Calculated properties

* CaTi3N4 (I4/mmm): r2SCAN total magnetic moment per atom 0.00 μB/atom
* LiHf4TiCo5Sb4Te2 (P3m1): r2SCAN atomic volume 19.0 Å³ per atom
* MgIrGa5 (P4/mmm): r2SCAN σ_abs/V for a small spherical nanoparticle in water at λ = 400–700 nm 11 μm²/μm³, σ_abs/V for a small spherical nanoparticle in water at λ = 700–1350 nm 3.6 μm²/μm³
* La13Gd3O24 (C2), at 300 K: r2SCAN 50% thermal conductivity accumulation frequency at 100 nm grain size 56 cm-1, 90% thermal conductivity accumulation frequency at 100 nm grain size 124 cm-1
* ScTiO (P4/nmm), element: Ti: r2SCAN, initial state alone site-averaged Ti 2p3/2 BE (initial-state approximation) 453.18 eV, range of initial-state Ti 2p3/2 binding energies across sites 0.00 eV
* arsenious sulfide (As2S3) (Pnma): r2SCAN+rVV10 (remark: has imaginary modes) phonon ω_min (imaginary modes negative) -63 cm-1, frequency of the highest phonon mode 402 cm-1, highest zone-center longitudinal optical phonon frequency 402 cm-1
* BaCdPH (R-3m): r2SCAN magnitude of the H quadrupole coupling constant 0.018 MHz, highest pure quadrupole resonance frequency of hydrogen 0.013 MHz
* Ag2CuSbTe4 (I-42m): PBEsol wavenumber of the lowest-lying optical phonon at the Brillouin zone centre (negative if imaginary) 37.46 cm-1